- tetragonal HfF₄ (space group P4₂/m, No. 84): DFT (r2SCAN) dimensionless Fröhlich coupling strength for electrons 6.79, Fröhlich coupling constant α for holes 9.82, ⟨ħω_LO⟩ 60 meV
- monoclinic Ta₂O₅ (space group C2/m, No. 12): r2SCAN+rVV10 and r2SCAN dimensionless Fröhlich coupling strength for electrons 2.07, electron polaron binding energy E_p 174 meV, e⁻ polaron eff. mass 0.93 m_e, ⟨ħω_LO⟩ 83 meV
- monoclinic Cu₂CdGeSe₂S₂ (space group C2, No. 5): DFT (r2SCAN) dimensionless Fröhlich coupling strength for electrons 0.162, electron polaron binding energy E_p 4.3 meV, e⁻ polaron eff. mass 0.090 m_e, Fröhlich coupling constant α for holes 0.428, E_b (hole polaron) 11 meV, ⟨ħω_LO⟩ 27 meV
- monoclinic Nb₂O₅ (space group P2₁/m, No. 11): r2SCAN+rVV10 and r2SCAN dimensionless Fröhlich coupling strength for electrons 2.42, electron polaron binding energy E_p 196 meV, e⁻ polaron eff. mass 2.2 m_e, Fröhlich coupling constant α for holes 3.81, E_b (hole polaron) 319 meV, hole polaron effective mass 8.4 m_e
- CsNdP4O12 (space group P21): DFT (r2SCAN) dimensionless Fröhlich coupling strength for electrons 3.73, electron polaron binding energy E_p 173 meV, e⁻ polaron eff. mass 1.3 m_e, ⟨ħω_LO⟩ 44 meV
- rhombohedral AuSiP (space group R3m, No. 160): DFT (r2SCAN) dimensionless Fröhlich coupling strength for electrons 0.020, electron polaron binding energy E_p 1.1 meV, e⁻ polaron eff. mass 0.16 m_e, Fröhlich coupling constant α for holes 0.039, E_b (hole polaron) 2.0 meV, hole polaron effective mass 0.26 m_e
- tetragonal Ba₂HfZrN₄ (space group P4mm, No. 99): DFT (r2SCAN) dimensionless Fröhlich coupling strength for electrons 1.40, electron polaron binding energy E_p 67 meV, e⁻ polaron eff. mass 0.52 m_e, ⟨ħω_LO⟩ 48 meV
- cubic Er₂CdS₄ (space group Fd3̄m, No. 227): DFT (r2SCAN) dimensionless Fröhlich coupling strength for electrons 1.03, electron polaron binding energy E_p 37 meV, e⁻ polaron eff. mass 0.31 m_e, Fröhlich coupling constant α for holes 1.99, E_b (hole polaron) 73 meV, hole polaron effective mass 1.6 m_e
- rhombohedral CaSn₂N₂ (space group R3̄m, No. 166): r2SCAN+rVV10 and r2SCAN dimensionless Fröhlich coupling strength for electrons 0.905, electron polaron binding energy E_p 56 meV, e⁻ polaron eff. mass 1.2 m_e, Fröhlich coupling constant α for holes 0.763, E_b (hole polaron) 46 meV, hole polaron effective mass 0.66 m_e
- hexagonal InAlO₃ (space group P6₃/mmc, No. 194): DFT (r2SCAN) dimensionless Fröhlich coupling strength for electrons 1.23, electron polaron binding energy E_p 103 meV, e⁻ polaron eff. mass 0.37 m_e, Fröhlich coupling constant α for holes 3.14, E_b (hole polaron) 269 meV, ⟨ħω_LO⟩ 82 meV
- orthorhombic Ba(H₂PO₂)₂ (space group Ccce, No. 68): r2SCAN+rVV10 and r2SCAN dimensionless Fröhlich coupling strength for electrons 2.99, electron polaron binding energy E_p 132 meV, e⁻ polaron eff. mass 1.4 m_e, Fröhlich coupling constant α for holes 4.64, E_b (hole polaron) 211 meV, ⟨ħω_LO⟩ 42 meV
- AgScSnS4 (space group Imma): DFT (r2SCAN) dimensionless Fröhlich coupling strength for electrons 0.484, electron polaron binding energy E_p 18 meV, e⁻ polaron eff. mass 0.23 m_e, Fröhlich coupling constant α for holes 0.905, E_b (hole polaron) 34 meV, hole polaron effective mass 0.78 m_e
- trigonal BaMg₅Bi₄ (space group P3̄m1, No. 164): r2SCAN+rVV10 and r2SCAN dimensionless Fröhlich coupling strength for electrons 0.580, electron polaron binding energy E_p 12 meV, e⁻ polaron eff. mass 0.33 m_e, Fröhlich coupling constant α for holes 0.541, E_b (hole polaron) 11 meV, ⟨ħω_LO⟩ 20 meV
- 1T-ZrS2 (space group P-3m1): r2SCAN+rVV10 and r2SCAN dimensionless Fröhlich coupling strength for electrons 1.48, electron polaron binding energy E_p 57 meV, e⁻ polaron eff. mass 0.97 m_e, Fröhlich coupling constant α for holes 1.74, E_b (hole polaron) 71 meV, ⟨ħω_LO⟩ 39 meV
- cubic Cs₂NaTlF₆ (space group Fm3̄m, No. 225): DFT (r2SCAN) dimensionless Fröhlich coupling strength for electrons 5.15, electron polaron binding energy E_p 187 meV, e⁻ polaron eff. mass 3.3 m_e, Fröhlich coupling constant α for holes 21.1, ⟨ħω_LO⟩ 34 meV
- AgMoO3F (space group P21/m): DFT (r2SCAN) dimensionless Fröhlich coupling strength for electrons 3.42, electron polaron binding energy E_p 175 meV, e⁻ polaron eff. mass 4.2 m_e, ⟨ħω_LO⟩ 49 meV